Calculated properties

Fe₅Co₃Pd₂ (P4/mmm) / PBEsol (remark: another spin order may be lower) / net moment per formula unit: 19.98 μB
Ra₂MnO₄ (Fmm2) / r2SCAN+rVV10 / magnetic moment: 0.00 μB per formula unit
CuN₄S₄Cl₂ (Pnma) / r2SCAN+rVV10 / net magnetic moment: 0.00 μB per formula unit
thorium oxyselenide (P4/nmm) / r2SCAN+rVV10 / magnetic moment: 0.00 μB/formula unit
lithium tetrafluoroaluminate (P2₁/c) / r2SCAN / total spin moment per formula unit: 0.00 μB
LaMn₂Ga₂ (I4/mmm) / revTPSS (remark: not the ground state) / magnetic moment: 7.10 μB per formula unit
CuCo₃Si₄O₁₀Cl₃ (Cm) / r2SCAN+U+rVV10 (remark: the magnetic order is undecided) / total spin moment per formula unit: 9.00 μB
NaCaLaSb₂ (P2₁/m) / r2SCAN / net magnetic moment: 0.00 μB per formula unit
Na₂VF₆ (P4₂/mnm) / PBE+U (remark: another spin order may be lower) / net moment per formula unit: 1.00 μB
ReSnS₂Se₂ (P3m1) / r2SCAN (remark: another spin order may be lower) / total magnetic moment per formula unit: 2.21 μB
Y2Sc4WN8 (C2/m) / r2SCAN / magnetic moment per formula unit: 0.00 μB
NaNi₂Ge₂ (I4̄2m) / r2SCAN / net magnetic moment: 0.00 μB per formula unit